formula, space group, theory, C44 [GPa], C55 [GPa], C66 [GPa], C15 [GPa], C25 [GPa], C35 [GPa]
Sc6C2Se3S, No. 12, DFT-r2SCAN, 80.6, 82.0, 83.0, -12.7, 13.7, 0.7